Hf2FePd9 intermetallic (No. 123) by r²SCAN -> total magnetization 0.00 μB per formula unit
anatase-type tin dioxide by r²SCAN -> total magnetization 0.00 μB per formula unit
CrTiV3N5 (Imm2) by GGA-PBE -> total magnetization 0.00 μB per formula unit
nickel rhodium oxide (Ni17Rh2O20) (No. 2) by r2SCAN+U -> total magnetization 0.00 μB per formula unit